- AgScS₂ (space group C2/m, monoclinic): DFT (r2SCAN) conventional cell volume (16 atoms) 337.9 Å³, volume per atom 21.12 Å³
- LaAlRu (space group Imma, orthorhombic): DFT (PBE) unit cell volume (Z = 4) 242.3 Å³
- silver dicyanamide (AgC₂N₃) (space group Cmcm, orthorhombic): r2SCAN+D3(BJ) (remark: doubtful: two programs disagree under rev-vdW-DF2) conventional cell volume (Z = 4) 323.1 Å³
- RbAgTe (space group P6₃/mmc, hexagonal): r2SCAN+rVV10 cell volume 200.3 Å³, number of atoms in the cell 6, volume per atom 33.39 Å³